Calculated properties

CsCoO2 (P212121) / DFT-HSE06 / unit cell volume (Z = 4): 289.4 Å³ / volume per atom: 18.09 Å³
Y3SbTeSe2 (P4/mmm, No. 123) / r2SCAN+rVV10 / cell volume (7 atoms): 210.9 Å³
Pb5ZnSe3Te3 (P3m1, No. 156) / GFN1-xTB (tight binding) / cell volume (12 atoms): 328.0 Å³
CsMn2SbBr2 (P222) / DFT-r2SCAN / cell volume (72 atoms): 2444 Å³ / volume per atom: 33.95 Å³
Sc3CF3 (R-3) / r2SCAN+D3(BJ)-ATM / cell volume V (hexagonal axes, Z = 6): 553.8 Å³
CsCl-type PbSe / SCAN+rVV10 / unit-cell volume: 52.30 Å³ / number of formula units Z: 1 / volume per atom: 26.15 Å³
Ni3InAl2 (P4/mmm, No. 123) / r2SCAN+rVV10 / cell volume: 76.48 Å³ / number of atoms in the cell: 6
Ti5Ge (Cmmm) / DFT-PBEsol / cell volume: 191.1 Å³ / number of formula units Z: 2
CsAg5Te3 (P42/mnm, No. 136) / r2SCANh / unit cell volume (Z = 4): 1012 Å³ / volume per atom: 28.10 Å³
antifluorite Mg2Ge (Fm-3m) / DFT-r2SCAN / unit cell volume (12 atoms): 256.5 Å³
B19 NbPt / PET-OMat-S (machine-learned potential) / volume of the unit cell: 66.31 Å³ / number of formula units Z: 2
TiSiAs (I4/mmm, No. 139) / r2SCAN+rVV10 / unit-cell volume (12 atoms): 188.6 Å³ / volume per atom: 15.72 Å³
SrAc2O4 (I-42d, No. 122) / DFT-r2SCAN / volume of the conventional unit cell: 467.0 Å³ / number of atoms in the cell: 28 / volume per atom: 16.68 Å³
SrAg4Sn (F-43m) / B3LYP / unit-cell volume: 558.6 Å³ / number of formula units Z: 4
TaIr2Ga (I4/mmm) / DFT-HSE06 / cell volume: 119.2 Å³ / number of formula units Z: 2 / volume per atom: 14.90 Å³
KAg2YCl6 (R-3, No. 148) / DFT-HSE06 / volume of the conventional unit cell (hexagonal axes): 926.1 Å³ / number of formula units Z: 3 / volume per atom: 30.87 Å³